Simulation summary

BeZnHg2Te4 (I-42m, #121) | r²SCAN | cell volume V 481.0 Å³ | number of atoms in the cell 16